Calculated properties

DFT-r2SCAN run on LaCu5Ga2 (space group Immm) finished: nearest neighbours (Cu–Ga) = 2.38 Å, nearest neighbours (Cu–Cu) = 2.40 Å, nearest neighbours (La–Ga) = 3.15 Å
DFT-r2SCAN run on NaLiNH (space group Pnma) finished: nearest neighbours (N–H) = 1.02 Å, nearest neighbours (Li–N) = 1.96 Å, nearest neighbours (Na–N) = 2.40 Å
DFT-r2SCAN run on Pd4Cu5 (space group Immm) finished: nearest neighbours (Cu–Cu) = 2.44 Å, nearest neighbours (Pd–Cu) = 2.57 Å
DFT-r2SCAN run on BaTcO4Cl (space group C2/m, No. 12) finished: nearest neighbours (Tc–O) = 1.70 Å, nearest neighbours (Ba–O) = 2.74 Å, nearest neighbours (Ba–Cl) = 2.99 Å
DFT-r2SCAN run on CaAg2In (space group P63/mmc) finished: nearest neighbours (Ag–In) = 2.88 Å, nearest neighbours (Ca–Ag) = 3.07 Å
DFT-r2SCAN run on MgZrO3 (space group R-3, No. 148) finished: nearest neighbours (Zr–O) = 2.03 Å, nearest neighbours (Mg–O) = 2.09 Å
r2SCAN+rVV10 run on Li2ThCl8 (space group C2/m, No. 12) finished: nearest neighbours (Cl–Cl) = 2.02 Å, nearest neighbours (Li–Cl) = 2.32 Å, nearest neighbours (Th–Cl) = 2.68 Å
DFT-r2SCAN run on Ca2Pt4SnSi3 (space group P-4m2) finished: nearest neighbours (Pt–Si) = 2.36 Å, nearest neighbours (Pt–Sn) = 2.61 Å, nearest neighbours (Ca–Pt) = 3.21 Å
r2SCAN+U+rVV10 run on Cu5PtCl12 (space group C2/m) finished: nearest neighbours (Cu–Cl) = 2.30 Å, nearest neighbours (Pt–Cl) = 2.33 Å
DFT-r2SCAN run on Sr2MgAg3Sn4 (space group P-4m2) finished: nearest neighbours (Ag–Sn) = 2.71 Å, nearest neighbours (Mg–Sn) = 2.86 Å, nearest neighbours (Sr–Ag) = 3.51 Å
r2SCAN+rVV10 run on AcAgCl4 (space group C2/m, No. 12) finished: nearest neighbours (Ag–Cl) = 2.68 Å, nearest neighbours (Ac–Cl) = 2.99 Å
DFT-r2SCAN run on La3AgAu3 (space group Imm2, No. 44) finished: nearest neighbours (Ag–Au) = 2.71 Å, nearest neighbours (Au–Au) = 2.93 Å, nearest neighbours (La–Au) = 3.07 Å